Computed values

r2SCAN meta-GGA run on Ba3O4P2Se4 (P-1) (remark: without LO-TO splitting) finished: top optical phonon = 1061 cm⁻¹
SevenNet-0 (machine-learned potential) run on Cs2SeI4 (I4/mmm) (remark: without LO-TO splitting) finished: top optical phonon = 139 cm⁻¹
r2SCAN+U run on BaLaMnO6Sn (Cm) (remark: has imaginary modes; without LO-TO splitting) finished: top optical phonon = 702 cm⁻¹
SevenNet-0 (machine-learned potential) run on potassium lanthanum yttrium oxide (K2LaYO4) (P2/m) (remark: without LO-TO splitting) finished: top optical phonon = 465 cm⁻¹